We ran r2SCAN on a dilute In solute in D022 TiAl3 [I4/mmm] (remark: it replaces Al) and found that its ΔH_soln (at solute saturation) is 0.46 eV and its volume change of the host lattice is 6.7 Å³ per solute atom.
We ran BEEF-vdW on RhSn2 [I4/mcm] and found that its lattice parameter along the a axis is 6.536 angstrom and its unit-cell edge length c is 5.798 angstrom. Measurements on it find a = 6.4, c = 5.64 Å (C16, above 500 C form).
When cubic pyrochlore Ca2Nb2O7 is calculated with HSE06, the computed lowest direct bandgap is 2.93 eV and the computed band gap including spin-orbit coupling is 2.92 eV. Experimentally, Ca2Nb2O7 (phase not stated) has a band gap of 4.3 eV (powder).
When Rh3Si [I4/mcm, tetragonal] is calculated with r2SCAN, the heat of formation is -0.5 eV atom⁻¹.
When ScNaSe2 [R3m, rhombohedral] is calculated with PBEsol (remark: without LO-TO splitting), the maximum zone-center phonon frequency (no LO-TO splitting) is 290 cm⁻¹.
When BaCu4Ge2 [Cmmm, orthorhombic] is calculated with r2SCAN, the density of states at the Fermi level is 0.40 per eV per atom.
We ran PBEsol on a (100) film of SrPt2ZnGe (about 9 Å thick (on the ordered crystal's own axes), with Ni for the outermost Pt) and found that its mean distance to the closest neighbouring atom is 2.539 angstrom, its thickness excluding van der Waals radii is 6.324 angstrom and its separation between a replacement atom and the closest atom in the rest of the thin film is 2.289 angstrom.
When Fe7Ga [Im-3m, cubic] is calculated with r²SCAN, Reuss's bound at 300 K, the bulk modulus in the Reuss approximation at T = 300 K from the r2SCAN meta-GGA is 163.1 GPa.
We ran r²SCAN+rVV10 on B2O3 [R-3c, rhombohedral] and found that its m_h* (ab plane) is 1.3 m_e.
When SrAuLiSi2 [I-4m2, tetragonal] is calculated with HSE12s+SOC, the computed bandgap is 0.0 eV.
When KAuS [C2/m, monoclinic] is calculated with r²SCAN+rVV10, the compression modulus is 20 GPa.
When LiYHfS4 [Imma] is calculated with r2SCAN, the closest Li–S contact distance is 2.43 angstrom, the closest Hf–S contact distance is 2.54 angstrom and the closest Y–S contact distance is 2.71 angstrom.
When CO2 [Cmce, orthorhombic] is calculated with MACE-MPA-0 (machine-learned potential) (remark: doubtful: it includes the strain energy of another functional's geometry), the heat of formation is -1.5 eV atom⁻¹.
We ran r2SCAN on V5Rh6Ga [Immm, orthorhombic] and found that its elastic tensor component C11 is 305 GPa, its elastic tensor component C12 is 177 GPa, its elastic tensor component C13 is 173 GPa, its elastic tensor component C22 is 357 GPa, its elastic tensor component C23 is 181 GPa and its elastic tensor component C33 is 329 GPa.
We ran HSE03 on Mn3FeAl4 [P4/mmm] (remark: doubtful: it relaxed to a cell whose proportions differ from the given one's by over 8%) and found that its computed bandgap is 0.0 eV.
When CoPd3 [I4/mmm] is calculated with HSE06, the density of states within about 0.4 eV of the Fermi energy is 0.439 states/eV per atom, the electron spin polarization in an energy window around E_F is -38.03 % and the largest local magnetic moment (spin contribution) is 2.690 μB. In experiments on CoPd3 (phase not stated), the ordered moment is 2 μB (for Co, neutron diffraction).